DFT results

amorphous TiO2, Zr on Ti's site, mean over sites by r2SCAN (remark: the same calculation in HSE06 failed its lab check; a learned potential made the glass) => transition level above valence band (+1/0) 0.29 eV, transition level above valence band (0/-1) 2.91 eV
Co3Si8 [Pm-3m] by r2SCAN => density 4.58 g/cm³, energy above competing phases 103 meV/atom, cohesive energy 4.91 eV/atom, states at Fermi level 0.30 per eV per atom
RhBa₂As [P2₁/m] by r2SCAN+rVV10 => volume 29.6 Å³/atom
Pd₅LaP [P4/mmm] by HSE06 => lowest optical phonon at the zone centre (negative if imaginary) 68.70 cm⁻¹